Computed values

r²SCAN run on K2ReH9 (space group P-62m, hexagonal) finished: Kurtz–Perry effective second-harmonic generation coefficient d_KP = 0.04 pm/V, maximum second-order NLO coefficient d for co-polarized fundamental and SH waves = 0.06 pm/V, Miller's rule coefficient Δ = 0.009 pm/V